Simulation summary

At the DFT (PBEsol) level, CdInGaSe2Te2 (space group C2) (+1.2% [001] uniaxial strain) (remark: doubtful) shows a static εr of 12.3.

At the r2SCAN and r2SCAN+rVV10 level, Cd3Te2S (space group P3m1) shows a static εr of 10.6.